First-principles data

compound, space group, theory, E(lowest non-FM order) − E(FM) [meV per magnetic atom]
tetragonal LiGdSiS4, I-4, DFT (r2SCAN), -3
monoclinic MnFeO3 (manganese iron oxide), Cc, r2SCAN+U, -133
rock-salt NiO, -, r2SCAN+U, -109.6
orthorhombic EuFeC2 (europium iron carbide), Amm2, DFT (r2SCAN), -132
tetragonal MnF4 (manganese fluoride), I41md, r2SCAN+U, 1
triclinic Ni2Mn5O12 (nickel manganese oxide), P-1, DFT-PBE, -112
tetragonal Mn5Ge3N8, P-4, DFT (r2SCAN), -260
triclinic Mn2FeMoO6 (manganese iron molybdenum oxide), P1, r2SCAN+U, -101.4
CsFeO2, I-42d, r2SCAN+U, -344